monoclinic Ca3Au3Zn (C2/m) | r2SCAN | nearest neighbours (Au–Zn) 2.55 Å | nearest neighbours (Au–Au) 2.83 Å | nearest neighbours (Ca–Au) 3.06 Å | nearest neighbours (Ca–Zn) 3.09 Å
monoclinic BiSbTe3 (P2/m) | r²SCAN+rVV10 | nearest neighbours (Sb–Te) 2.99 Å | nearest neighbours (Bi–Te) 3.06 Å
triclinic BaAu2SiSeS3 (P1) | r²SCAN+rVV10 | nearest neighbours (Si–S) 2.14 Å | nearest neighbours (Si–Se) 2.30 Å | nearest neighbours (Au–S) 2.33 Å | nearest neighbours (Ba–S) 3.25 Å
monoclinic Ag3NiCl8 (C2/m) | r²SCAN+U+rVV10 | nearest neighbours (Ni–Cl) 2.40 Å | nearest neighbours (Ag–Cl) 2.44 Å
hexagonal YMgZn (P-62m) | r2SCAN | nearest neighbours (Mg–Zn) 2.77 Å | nearest neighbours (Y–Zn) 3.07 Å
orthorhombic BaSr2Ca10 (Fmmm) | r2SCAN | nearest neighbours (Ca–Ca) 3.72 Å | nearest neighbours (Sr–Sr) 3.73 Å | nearest neighbours (Ba–Ca) 4.70 Å
hexagonal Zn2Mn3O8 (P6_3mc) | r²SCAN+U | nearest neighbours (Mn–O) 1.86 Å | nearest neighbours (Zn–O) 1.91 Å
triclinic Cu3Mn2O8 (P-1) | r²SCAN+U | nearest neighbours (Mn–O) 1.64 Å | nearest neighbours (Cu–O) 1.90 Å
cubic La12Fe6Sn (Im-3) | r2SCAN | nearest neighbours (Fe–Fe) 2.21 Å | nearest neighbours (La–Fe) 2.90 Å | nearest neighbours (La–Sn) 3.69 Å
hexagonal BaCuAu (P-6m2) | r2SCAN | nearest neighbours (Cu–Au) 2.63 Å | nearest neighbours (Ba–Cu) 3.44 Å
monoclinic TlMnInCl4 (P2_1/m) | r²SCAN+U+rVV10 | nearest neighbours (Mn–Cl) 2.34 Å | nearest neighbours (In–Cl) 3.02 Å | nearest neighbours (Tl–Cl) 3.15 Å
tetragonal BaLa5In4 (P4/mmm) | r2SCAN | nearest neighbours (La–In) 3.35 Å | nearest neighbours (Ba–Ba) 3.96 Å
orthorhombic MgCoO3 (Pnma) | r²SCAN+U | nearest neighbours (Co–O) 1.85 Å | nearest neighbours (Mg–O) 2.02 Å
trigonal Tl2IrF6 (P-3m1) | r2SCAN | nearest neighbours (Ir–F) 1.95 Å | nearest neighbours (Tl–F) 2.94 Å
CaLa2Mg (P4mm) | r2SCAN | nearest neighbours (Ca–Mg) 3.45 Å | nearest neighbours (La–Mg) 3.49 Å | nearest neighbours (La–La) 3.70 Å
monoclinic S (sulfur) (Cc) | r²SCAN+rVV10 | nearest neighbours (S–S) 1.98 Å
triclinic C10H6CrO5 (P-1) | r²SCAN+rVV10 | nearest neighbours (H–O) 1.02 Å | nearest neighbours (H–C) 1.08 Å | nearest neighbours (C–O) 1.16 Å | nearest neighbours (C–C) 1.40 Å | nearest neighbours (Cr–C) 1.82 Å
rhombohedral Pt2CuAg (R3m) | r2SCAN | nearest neighbours (Pt–Cu) 2.62 Å | nearest neighbours (Ag–Ag) 2.76 Å
tetragonal Ir8Cu (I4/mmm) | r2SCAN | nearest neighbours (Ir–Ir) 2.66 Å | nearest neighbours (Ir–Cu) 2.70 Å
orthorhombic Y4PdGe3 (Pmm2) | r2SCAN | nearest neighbours (Ge–Ge) 2.71 Å | nearest neighbours (Pd–Ge) 2.72 Å | nearest neighbours (Y–Ge) 2.96 Å | nearest neighbours (Y–Pd) 2.97 Å
orthorhombic Cu3NbSe2S2 (Cmm2) | r2SCAN | nearest neighbours (Nb–S) 2.31 Å | nearest neighbours (Cu–S) 2.33 Å | nearest neighbours (Nb–Se) 2.44 Å
BaCu5As3 (Cmcm) | r2SCAN | nearest neighbours (Cu–As) 2.43 Å | nearest neighbours (Cu–Cu) 2.45 Å | nearest neighbours (Ba–As) 3.30 Å
rhombohedral RbBiCu2Cl6 (R-3) | r²SCAN+rVV10 | nearest neighbours (Cu–Cl) 2.21 Å | nearest neighbours (Bi–Cl) 2.73 Å | nearest neighbours (Rb–Cl) 3.21 Å
trigonal CaRu2O6 (P-31m) | r2SCAN | nearest neighbours (Ru–O) 1.94 Å | nearest neighbours (Ca–O) 2.38 Å
tetragonal TiAgIn2 (P4/mmm) | r2SCAN | nearest neighbours (Ag–In) 2.98 Å | nearest neighbours (Ti–In) 2.98 Å
tetragonal TaRhCu2 (I-4m2) | r2SCAN | nearest neighbours (Rh–Cu) 2.66 Å | nearest neighbours (Ta–Cu) 2.66 Å
BaAg5Al7 (Imm2) | r2SCAN | nearest neighbours (Al–Al) 2.65 Å | nearest neighbours (Ag–Al) 2.67 Å | nearest neighbours (Ag–Ag) 2.73 Å | nearest neighbours (Ba–Al) 3.34 Å
monoclinic MnIn2Cl2F2 (C2/m) | r²SCAN+U+rVV10 | nearest neighbours (Mn–F) 2.11 Å | nearest neighbours (In–F) 2.46 Å | nearest neighbours (Mn–Cl) 2.53 Å
tetragonal CoAu8 (I4/mmm) | r2SCAN | nearest neighbours (Au–Au) 2.82 Å | nearest neighbours (Co–Au) 2.84 Å
Rb2UCl4F2 (C2/m) | r²SCAN+U | nearest neighbours (U–F) 2.09 Å | nearest neighbours (U–Cl) 2.69 Å | nearest neighbours (Rb–F) 2.91 Å
rhombohedral Y2ZrNi9 (R-3m) | r2SCAN | nearest neighbours (Ni–Ni) 2.40 Å | nearest neighbours (Y–Ni) 2.79 Å | nearest neighbours (Zr–Ni) 2.80 Å
tetragonal V5Al3 (I4/mmm) | r2SCAN | nearest neighbours (Al–Al) 2.61 Å | nearest neighbours (V–Al) 2.61 Å | nearest neighbours (V–V) 2.61 Å